{"formula": "Ca2Zr3O8", "sg": "C2/m", "xc": "r²SCAN, quasi-harmonic to first order, at constant pressure, with the electrons' part, if any", "heat capacity at constant pressure at 300 K (r2SCAN) [J/(mol K)]": 257}
{"formula": "cubic Laves phase SrPd2", "xc": "r²SCAN, quasi-harmonic to first order, at constant pressure, with the electrons' part, if any", "heat capacity at constant pressure at 300 K (r2SCAN) [J/(mol K)]": 75.3}
{"formula": "PtGe2", "sg": "Pnnm", "xc": "r²SCAN, quasi-harmonic to first order, at constant pressure, with the electrons' part, if any", "heat capacity at constant pressure at 300 K (r2SCAN) [J/(mol K)]": 74.1}
{"formula": "B2 TaMo", "xc": "r²SCAN, quasi-harmonic to first order, at constant pressure, with the electrons' part, if any", "heat capacity at constant pressure at 300 K (r2SCAN) [J/(mol K)]": 48.4}
{"formula": "NaScHfO4", "sg": "Pmc21", "xc": "r²SCAN, quasi-harmonic to first order, at constant pressure, with the electrons' part, if any", "heat capacity at constant pressure at 300 K (r2SCAN) [J/(mol K)]": 140.0}
{"formula": "Ag4Zn", "sg": "P213", "xc": "r²SCAN, quasi-harmonic to first order, at constant pressure, with the electrons' part, if any", "heat capacity at constant pressure at 300 K (r2SCAN) [J/(mol K)]": 129.0}
{"formula": "TiTa3B8", "sg": "P6/mmm", "xc": "r²SCAN, quasi-harmonic to first order, at constant pressure, with the electrons' part, if any", "heat capacity at constant pressure at 300 K (r2SCAN) [J/(mol K)]": 198}
{"formula": "LaCoTeO6", "sg": "P6322", "xc": "r²SCAN, quasi-harmonic to first order, at constant pressure, with the electrons' part, if any", "heat capacity at constant pressure at 300 K (r2SCAN) [J/(mol K)]": 164.7}
{"formula": "ZrSn3O8", "sg": "P2/m", "xc": "r²SCAN, quasi-harmonic to first order, at constant pressure, with the electrons' part, if any", "heat capacity at constant pressure at 300 K (r2SCAN) [J/(mol K)]": 226}
{"formula": "TiVGaC", "sg": "P-3m1", "xc": "r²SCAN, quasi-harmonic to first order, at constant pressure, with the electrons' part, if any", "heat capacity at constant pressure at 300 K (r2SCAN) [J/(mol K)]": 80.8}
{"formula": "MgCu6Zn5", "sg": "P-3m1", "xc": "r²SCAN, quasi-harmonic to first order, at constant pressure, with the electrons' part, if any", "heat capacity at constant pressure at 300 K (r2SCAN) [J/(mol K)]": 298}
{"formula": "FeSbO4", "sg": "I41md", "xc": "r²SCAN, quasi-harmonic to first order, at constant pressure, with the electrons' part, if any", "heat capacity at constant pressure at 300 K (r2SCAN) [J/(mol K)]": 111.6}
{"formula": "La2Zr2O7 pyrochlore", "xc": "r²SCAN, quasi-harmonic to first order, at constant pressure, with the electrons' part, if any", "heat capacity at constant pressure at 300 K (r2SCAN) [J/(mol K)]": 228}
{"formula": "CsB2C12", "sg": "P6/m", "xc": "r²SCAN, quasi-harmonic to first order, at constant pressure, with the electrons' part, if any", "heat capacity at constant pressure at 300 K (r2SCAN) [J/(mol K)]": 156}
{"formula": "Y6Ge4SiTe", "sg": "Cmcm", "xc": "r²SCAN, quasi-harmonic to first order, at constant pressure, with the electrons' part, if any", "heat capacity at constant pressure at 300 K (r2SCAN) [J/(mol K)]": 295}
{"formula": "V2WMo", "sg": "Fm-3m", "xc": "r²SCAN, quasi-harmonic to first order, at constant pressure, with the electrons' part, if any", "heat capacity at constant pressure at 300 K (r2SCAN) [J/(mol K)]": 94.4}
{"formula": "Sr2Hf7O16", "sg": "R-3", "xc": "r²SCAN, quasi-harmonic to first order, at constant pressure, with the electrons' part, if any", "heat capacity at constant pressure at 300 K (r2SCAN) [J/(mol K)]": 492}
{"formula": "Ca2OsH6", "sg": "Fm-3m", "xc": "r²SCAN, quasi-harmonic to first order, at constant pressure, with the electrons' part, if any", "heat capacity at constant pressure at 300 K (r2SCAN) [J/(mol K)]": 115.2}
{"formula": "Ca2HfO4", "sg": "Pbca", "xc": "r²SCAN, quasi-harmonic to first order, at constant pressure, with the electrons' part, if any", "heat capacity at constant pressure at 300 K (r2SCAN) [J/(mol K)]": 142.8}
{"formula": "K6ZnBi5", "sg": "Pmmn", "xc": "r²SCAN+rVV10, quasi-harmonic to first order, at constant pressure, with the electrons' part, if any", "heat capacity at constant pressure at 300 K (r2SCAN) [J/(mol K)]": 305}
{"formula": "ilmenite-type MgTiO3", "xc": "r²SCAN, quasi-harmonic to first order, at constant pressure, with the electrons' part, if any", "heat capacity at constant pressure at 300 K (r2SCAN) [J/(mol K)]": 92.5, "observed": "heat capacity = 91.88 J/(mol K) (298 K)"}
{"formula": "LaBeB3O7", "sg": "Pc", "xc": "r²SCAN, quasi-harmonic to first order, at constant pressure, with the electrons' part, if any", "heat capacity at constant pressure at 300 K (r2SCAN) [J/(mol K)]": 160}
{"formula": "MgCr2O4", "sg": "Fd-3m", "xc": "r²SCAN, quasi-harmonic to first order, at constant pressure, with the electrons' part, if any", "heat capacity at constant pressure at 300 K (r2SCAN) [J/(mol K)]": 125.3, "observed": "heat capacity = 126.8 J/(mol K) (298 K)"}
{"formula": "TmB2C", "sg": "R-3m", "xc": "r²SCAN, quasi-harmonic to first order, at constant pressure, with the electrons' part, if any", "heat capacity at constant pressure at 300 K (r2SCAN) [J/(mol K)]": 66.0}
{"formula": "full-Heusler Fe2VAl", "xc": "r²SCAN, quasi-harmonic to first order, at constant pressure, with the electrons' part, if any", "heat capacity at constant pressure at 300 K (r2SCAN) [J/(mol K)]": 85.6}
{"formula": "ferroelectric LiNbO3", "sg": "R3c", "xc": "r²SCAN+rVV10, quasi-harmonic to first order, at constant pressure, with the electrons' part, if any", "heat capacity at constant pressure at 300 K (r2SCAN) [J/(mol K)]": 96.0, "observed": "heat capacity = 22.9 cal/(mol K) (300 K)"}
{"formula": "C14 FeBe2", "xc": "r²SCAN, quasi-harmonic to first order, at constant pressure, with the electrons' part, if any", "heat capacity at constant pressure at 300 K (r2SCAN) [J/(mol K)]": 53.1}
{"formula": "ScVCrGa", "sg": "F-43m", "xc": "r²SCAN, quasi-harmonic to first order, at constant pressure, with the electrons' part, if any", "heat capacity at constant pressure at 300 K (r2SCAN) [J/(mol K)]": 99.2}
{"formula": "LiBiSe2", "sg": "R-3m", "xc": "r²SCAN+rVV10, quasi-harmonic to first order, at constant pressure, with the electrons' part, if any", "heat capacity at constant pressure at 300 K (r2SCAN) [J/(mol K)]": 101.6}
{"formula": "Heusler Cu2MnIn", "xc": "r²SCAN, quasi-harmonic to first order, at constant pressure, with the electrons' part, if any", "heat capacity at constant pressure at 300 K (r2SCAN) [J/(mol K)]": 100.4}
{"formula": "K2NaFeF6", "sg": "Fm-3m", "xc": "r²SCAN, quasi-harmonic to first order, at constant pressure, with the electrons' part, if any", "heat capacity at constant pressure at 300 K (r2SCAN) [J/(mol K)]": 230}
{"formula": "Hf3RhO", "sg": "Cmcm", "xc": "r²SCAN, quasi-harmonic to first order, at constant pressure, with the electrons' part, if any", "heat capacity at constant pressure at 300 K (r2SCAN) [J/(mol K)]": 120.0}